First-principles data

Formula, Symmetry, System, Functional, Result
VMgY2O6, P2_1/c, "(001) face, outermost layer 2 O, subsurface MgV, from the bulk band edges", HSE, E_vac − E_CBM 3.06 eV
W12RuMg11O48, P2, -, r2SCANh, average volume per atom 10.9 Å3/atom